Cd3Sn2Te5 (C2/m) by DFT-PBEsol -> density of states N(E) averaged over approximately EF ± 0.2 eV 0.220 states/eV per atom